Computed values

[r2SCAN meta-GGA] CaCoP [P2_13, No. 198]: conventional cell volume (12 atoms) = 208.2 Å³
[SevenNet-0+D3(BJ) (machine-learned potential)] AlCu2GaO4 [C2/m, No. 12]: unit cell volume = 168.6 Å³, number of formula units Z = 2